With r²SCAN+U, we obtain for NiTi2O5 [Cmcm] a magnetic moment per formula unit of 0.00 μB.
Calculations on Ti2VSe6 [C2/m] with r²SCAN+rVV10 yield a magnetic moment per formula unit of 0.00 μB.
With r²SCAN+rVV10, we obtain for Ba2AgBi [Fm-3m] a magnetic moment per formula unit of 0.00 μB.
Calculations on OsO2F [Cc] with r²SCAN+rVV10 yield a magnetic moment per formula unit of 0.00 μB.
Calculations on Se7S2 [C2] with r²SCAN+rVV10 yield a magnetic moment per formula unit of 0.00 μB.
Calculations on HgAl2SiAs4 [I-4] with r²SCAN+rVV10 yield a magnetic moment per formula unit of 0.00 μB.
With DFT (r2SCAN), we obtain for Ba5In2Ge [I4/mcm] a magnetic moment per formula unit of 1.69 μB.
Calculations on ZnTi6N4 [P63/mmc] with DFT (r2SCAN) yield a magnetic moment per formula unit of 0.00 μB.
With DFT (r2SCAN), we obtain for PbMgMo3O12 [P21/c] a magnetic moment per formula unit of 0.00 μB.
With hybrid DFT (HSE06), we obtain for Al2SiO5 [Pnnm] a magnetic moment per formula unit of 0.00 μB.
Calculations on AuCu3-type YSn3 [Pm-3m] with DFT-PBE yield a magnetic moment per formula unit of 0.00 μB.
Calculations on MnIr2Ga4 [R-3m] with DFT (r2SCAN) yield a magnetic moment per formula unit of 3.42 μB.